DFT results

Formula; Symmetry; Functional; Unit-cell volume [Å³]; Number of formula units Z
Al₄NP₂Sb; P-4m2, #115; AM05; 151.8; 1